| Crystal | Symmetry | System | Functional | Surface energy [J m-2] |
|---|---|---|---|---|
| BaYCuS$_{3}$(130) | Cmcm | - | r²SCAN | 0.50 |
| Fe7Al | R-3m | (11-23) surface | r²SCAN | 2.40 |
| zinc diarsenide(201) | Pna2$_{1}$ | - | r²SCAN | 0.60 |
| Zr6VBr11 | P-1 | (01-1) surface | r2SCAN+rVV10 | 0.16 |